Calculated properties

1. RbAlP2Se7 (space group C2): r²SCAN+rVV10 m*h (8° off [101]) 0.70 m0, hole mass along the b-axis 1.2 m0, effective mass of holes at 24° to the c-axis 3.2 m0
2. Li5NbO5 (space group C2/c): r²SCAN hole effective mass at 4° from the a* axis 1.5 m0, effective mass of holes at 4° to the c-axis 6.3 m0
3. Ca2Co3O8 (space group P63mc): r²SCAN+U ab-plane hole mass 3.4 m0, c-axis hole effective mass 23 m0
4. K4SnO4 (space group P-1): r²SCAN m*h (15° off [110]) 8.3 m0, m*h (21° off [1−10]) 12 m0, effective mass of holes at 14° to the c-axis 16 m0
5. K3Mn2Cl7 (space group I4/mmm): r²SCAN+U+rVV10 ab-plane hole mass 7.2 m0, c-axis hole effective mass 4.4 m0
6. C12H18Br2 (space group P21/c): r²SCAN+rVV10 m* of holes at 3° from the normal to (001) 2.0 m0, hole mass 3° off the a-axis 4.6 m0, hole mass along the b-axis 15 m0
7. GaSnIrS2 (space group Cm): r²SCAN hole mass along the b-axis 0.35 m0, effective mass of holes at 8° to the c-axis 0.58 m0, hole effective mass at 8° from the a* axis 2.2 m0
8. Rb2K2RhO4 (space group C2/m): r²SCAN hole effective mass at 6° from the a* axis 20 m0, hole mass along the b-axis 30 m0
9. BaZn(SO4)2 (space group P-3): r²SCAN ab-plane hole mass 3.6 m0, c-axis hole effective mass 2.6 m0
10. C15H15F3N2O2S (space group P-1): r²SCAN+rVV10 hole mass 7° off the a-axis 7.3 m0, hole effective mass at 18° from the normal to the ac plane 22 m0
11. GdNHBr (space group P63mc): r²SCAN+rVV10 ab-plane hole mass 1.6 m0, c-axis hole effective mass 4.0 m0
12. CuMg5Cl12 (space group C2/m): r²SCAN+rVV10 hole effective mass at 2° from the a* axis 12 m0, hole mass along the b-axis 41 m0
13. CsAuP2S7 (space group C2/c): r²SCAN+rVV10 effective mass of holes at 9° to the c-axis 3.0 m0, hole effective mass at 9° from the a* axis 12 m0, hole mass along the b-axis 16 m0
14. SrPbU2O8 (space group R-3m): r²SCAN ab-plane hole mass 1.2 m0
15. C15H14N4O (space group P21): r²SCAN+rVV10 hole effective mass along [101] 1.4 m0, hole mass along the b-axis 4.0 m0, m*h (3° off [10−1]) 13 m0
16. CoFeAlO4 (space group P41): r²SCAN+U ab-plane hole mass 1.5 m0, c-axis hole effective mass 3.6 m0
17. C10H6N2O4S (space group P-1): r²SCAN+rVV10 hole mass 4° off the a-axis 1.5 m0, effective mass of holes at 16° to the c-axis 14 m0, hole effective mass at 4° from the normal to the ac plane 35 m0
18. K2PbHgO4 (space group P2/m): r²SCAN hole mass along the b-axis 0.80 m0, m*h (11° off [101]) 3.2 m0, m*h (8° off [10−1]) 12 m0
19. LiTlFe2Cl8 (space group C2/m): r²SCAN+U+rVV10 effective mass of holes at 14° to the c-axis 2.4 m0, hole mass along the b-axis 6.4 m0, hole effective mass at 14° from the a* axis 7.9 m0
20. RbVO2(HPO4) (space group Pbca): r²SCAN hole mass along the b-axis 6.7 m0, mh* along a 13 m0, c-axis hole effective mass 31 m0
21. ordered Sn0.5Ge0.5Se (space group Pmn21): r²SCAN+rVV10 c-axis hole effective mass 0.22 m0, mh* along a 0.25 m0, hole mass along the b-axis 1.7 m0
22. NaBeGaCl4 (space group P21/m): r²SCAN hole effective mass perpendicular to the ab plane 0.83 m0, hole mass along the b-axis 1.5 m0, mh* along a 1.8 m0
23. Li2Tl2ThS4 (space group C2/m): r²SCAN m* of holes at 17° from the normal to (001) 0.35 m0, hole mass along the b-axis 0.71 m0, hole mass 17° off the a-axis 0.97 m0
24. Ba2Ag2TeSe2 (space group C2/m): r²SCAN+rVV10 hole mass along the b-axis 0.29 m0, mh* along a 0.65 m0, hole effective mass perpendicular to the ab plane 20 m0